Calculated properties

compound	space group	functional	result
orthorhombic MnCsSbSe₃	Cmc2₁	r²SCAN+rVV10	magnitude of ms(Mn) with SOC 4.20 μ_B
orthorhombic FeSbP₄O₁₄	Pna2₁	r²SCAN+U	magnitude of ms(Fe) with SOC 4.10 μ_B
tetragonal PuKSe₄	P4/nbm	r²SCAN+rVV10	magnitude of ms(Pu) with SOC 4.64 μ_B
LiSc3Pu3S8	R-3m	DFT-r2SCAN	magnitude of ms(Pu) with SOC 4.68 μ_B
Ta2MnPd8	C2/m	DFT-r2SCAN	magnitude of ms(Mn) with SOC 4.22 μ_B
rhombohedral SnIn₂CoO₆	R3	r²SCAN+U	magnitude of ms(Co) with SOC 2.61 μ_B
monoclinic CuPt₂Ni₃	C2/m	DFT-r2SCAN	magnitude of ms(Pt) with SOC 0.28 μ_B; total spin moment M_spin with spin–orbit coupling (SOC) 2.91 μB per formula unit
orthorhombic MoLuRa₂O₆	Immm	r²SCAN+U	magnitude of ms(Mo) with SOC 0.55 μ_B
monoclinic YbO₂F₂	C2/m	r²SCAN+rVV10	magnitude of ms(Yb) with SOC 0.72 μ_B; magnitude of ms(O) with SOC 0.36 μ_B
KAmSe4	P4/nbm	r²SCAN+rVV10	magnitude of ms(Am) with SOC 5.87 μ_B; total spin moment M_spin with spin–orbit coupling (SOC) 5.89 μB per formula unit
orthorhombic Am₃AcN₄	Cmmm	DFT-r2SCAN	magnitude of ms(N) with SOC 0.30 μ_B; total spin moment M_spin with spin–orbit coupling (SOC) 17.49 μB per formula unit
monoclinic MoTl₃Br₇	Cm	r²SCAN+U+rVV10	magnitude of ms(Mo) with SOC 2.23 μ_B
tetragonal Mn₂NpSi₂	I4/mmm	DFT-r2SCAN	magnitude of ms(Np) with SOC 3.48 μ_B; magnitude of ms(Mn) with SOC 3.30 μ_B
monoclinic PuS₂Cl₂	C2/m	r²SCAN+rVV10	magnitude of ms(Pu) with SOC 3.90 μ_B
tetragonal PuRbSe₄	P4/nbm	r²SCAN+rVV10	magnitude of ms(Pu) with SOC 4.64 μ_B
tetragonal europium(III) oxyiodide (EuOI)	P4/nmm	r²SCAN+rVV10	magnitude of ms(Eu) with SOC 6.02 μ_B; total spin moment M_spin with spin–orbit coupling (SOC) 6.02 μB per formula unit